Simulation summary

Crystal & Symmetry & Method & Remark & Result \\
\hline
La$_{2}$CI$_{2}$ & R$\bar{3}$m & r²SCAN+D4 & - & magnetic moment per formula unit 0.00 μB \\
Zr$_{3}$C$_{2}$Bi$_{2}$ & R$\bar{3}$m & r2SCAN & - & magnetic moment per formula unit 0.00 μB \\
C$_{7}$P$_{2}$O$_{3}$ & P3 & r²SCAN+rVV10 & - & net magnetic moment 0.00 μB per formula unit \\
Y$_{2}$MnBBi & P2 & r²SCAN+rVV10 & the magnetic order is undecided & magnetic moment 1.11 μB per formula unit \\
Sc$_{3}$BiAs & P4/nmm & r2SCAN & the magnetic order is undecided & magnetic moment 0.49 μB per formula unit \\
cubic perovskite SrFeO$_{3}$ & - & r²SCAN+U & - & net moment per formula unit 4.0 μB \\
Tl$_{2}$Ge$_{4}$O$_{9}$ & P6$_{3}$/m & r2SCAN & - & total spin moment per formula unit 0.00 μB \\
NaZr$_{6}$C$_{2}$ & P$\bar{3}$m1 & r2SCAN & the magnetic order is undecided & net magnetic moment 0.41 μB per formula unit \\
Cu2HgTiSe4 & P-42m & r2SCAN & - & total magnetic moment 0.00 μB/formula unit \\
FrReBr$_{6}$ & C2/c & r²SCAN+rVV10 & - & magnetic moment 2.0 μB/formula unit \\
RuRhCo$_{3}$ & Cm & WC & another spin order may be lower & magnetic moment 4.03 μB/formula unit \\
MnInAl$_{2}$ & P4/nmm & r2SCAN & the magnetic order is undecided & total magnetic moment 0.00 μB/formula unit \\
BaY2TiO6 & C2/m & r2SCAN & - & net magnetic moment 0.00 μB/formula unit \\
MnAu$_{8}$ & I4/mmm & r2SCAN & - & total magnetic moment 0.00 μB per formula unit \\
Fe6BSiGe & P-6 & r2SCAN & another spin order may be lower & total spin moment 13.55 μB/formula unit \\
BaHCl & P4/nmm & r2SCAN & - & magnetic moment 0.00 μB per formula unit \\
Na$_{3}$PuCl$_{8}$ & P2 & r²SCAN+rVV10 & - & net moment per formula unit 0.00 μB \\
Sr$_{2}$PdO$_{3}$ & Immm & r²SCAN+rVV10 & - & total magnetic moment 0.00 μB per formula unit \\
NaGdCu2P2 & P-3m1 & r2SCAN & the magnetic order is undecided & total magnetic moment per formula unit 7.03 μB \\
MgRu$_{5}$ & C2/m & r2SCAN & - & total magnetic moment per formula unit 0.00 Bohr magnetons \\
TiMnPtTl & F$\bar{4}$3m & r2SCAN & doubtful; another spin order may be lower & total magnetic moment per formula unit 2.86 μB \\
Sc2CoIn & P4/mmm & v2-sregTM & - & net moment per formula unit 0.89 μB \\
Nb$_{2}$Fe$_{3}$Co & P6$_{3}$/mmc & r2SCAN & - & total magnetic moment 6.42 μB per formula unit \\
ScZnGa2 & P4/mmm & r2SCAN & - & magnetic moment 0.00 μB per formula unit \\